Computed values

non-SCC DFTB (tight binding) run on SiO2 (space group Pna21, No. 33) finished: cell volume V = 167.2 Å³, number of atoms in the cell = 12
r2SCAN meta-GGA run on Rh2PdSn (space group I4/mmm, No. 139) finished: unit cell volume = 123.3 Å³, number of atoms in the cell = 8
r2SCAN+U run on CdNiCl5 (space group C2/c, No. 15) finished: cell volume V (Z = 4) = 665.8 Å³
r2SCAN-L run on MnP-type PdGe finished: conventional cell volume = 131.6 Å³, number of formula units Z = 4
SCAN run on rutile VO2 finished: unit-cell volume = 58.02 Å³, number of formula units Z = 2
r2SCAN+U run on Ti2RuO6 (space group Cmmm) finished: unit cell volume = 378.7 Å³, number of atoms in the cell = 36, volume per atom = 10.52 Å³
DFT (PBE) run on In2Ga3AlN6 (space group Cm) finished: cell volume V (Z = 2) = 312.1 Å³, volume per atom = 13.01 Å³
r2SCAN meta-GGA run on Mo3Ti4N7 (space group C2/m, No. 12) finished: cell volume (Z = 2) = 273.0 Å³, volume per atom = 9.751 Å³
optB88-vdW run on RuRhP (space group F-43m) finished: unit cell volume (Z = 4) = 173.8 Å³
PET-OMat-S (machine-learned potential) run on RuNiSi4 (space group R-3m, No. 166) finished: conventional cell volume (hexagonal axes) = 258.1 Å³, number of atoms in the cell = 18, volume per atom = 14.34 Å³
r2SCAN+rVV10 run on CaO2 (space group C2/c, No. 15) finished: unit cell volume (Z = 4) = 150.0 Å³, volume per atom = 12.50 Å³
DFT (PBE) run on NdNiAg4In (space group Pnma, No. 62) finished: volume of the unit cell = 559.7 Å³, number of atoms in the cell = 28
r2SCAN meta-GGA run on CuGa2PN4 (space group I-4, No. 82) finished: unit cell volume (Z = 2) = 166.2 Å³
r2SCAN+SOC run on BaY4In5 (space group P4/mmm, No. 123) finished: volume of the conventional unit cell (10 atoms) = 285.2 Å³
HSEsol run on KY2InS4 (space group C2/m) finished: unit cell volume (16 atoms) = 399.8 Å³
DFT (PBE) run on wurtzite AlN (space group P63mc) finished: conventional cell volume (4 atoms) = 42.49 Å³
DFT (PBEsol) run on Sr4LiAg3Te4F4 (space group I-42m) finished: unit cell volume (Z = 2) = 695.4 Å³
r2SCAN meta-GGA run on Cu3GaO6 (space group P21/c, No. 14) finished: conventional cell volume = 446.0 Å³, number of formula units Z = 4
DFT (PBEsol) run on BeGeN2 (space group I-42d, No. 122) finished: unit-cell volume (16 atoms) = 147.1 Å³
HSE06 hybrid DFT run on MgCd2S3 (space group Cmc21) finished: unit cell volume = 587.5 Å³, number of formula units Z = 4
MACE-MPA-0 (machine-learned potential) run on MnCo2Zn4 (space group R-3m) finished: unit cell volume (hexagonal axes, 21 atoms) = 270.1 Å³
r2SCAN meta-GGA run on Ca2Rh (space group I4/mcm, No. 140) finished: unit cell volume (12 atoms) = 307.9 Å³
HSE06 hybrid DFT run on Ga3AlAs3N (space group R3m, No. 160) finished: unit cell volume (hexagonal axes, 24 atoms) = 475.6 Å³, volume per atom = 19.82 Å³
DFT (PBEsol) run on GeSi2S6 (space group C222, No. 21) finished: volume of the unit cell (Z = 2) = 489.0 Å³
r2SCANh run on Cs3IO5 (space group P4/nmm, No. 129) finished: volume of the conventional unit cell = 400.3 Å³, number of formula units Z = 2
r2SCAN+rVV10 run on LaY4As5 (space group C2/m, No. 12) finished: cell volume V = 508.6 Å³, number of atoms in the cell = 20
GFN1-xTB (tight binding) run on Cu2ZnICl3 (space group Cm, No. 8) finished: unit cell volume = 353.2 Å³, number of formula units Z = 2
DFT (PBE) run on Th3SiAs2 (space group P4/nmm, No. 129) finished: unit cell volume = 327.4 Å³, number of formula units Z = 2
DFT (PBEsol) run on TiSn (space group P63/mmc, No. 194) finished: cell volume (8 atoms) = 195.8 Å³
SCAN run on Y2Sc5AlN8 (space group C222, No. 21) finished: unit-cell volume = 381.7 Å³, number of formula units Z = 2
rMS-RPBEl run on ScPt2Ga (space group P4/mmm, No. 123) finished: volume of the conventional unit cell = 65.14 Å³, number of atoms in the cell = 4, volume per atom = 16.28 Å³
r2SCAN meta-GGA run on KTaP2 (space group I-42d, No. 122) finished: volume of the conventional unit cell (Z = 4) = 494.1 Å³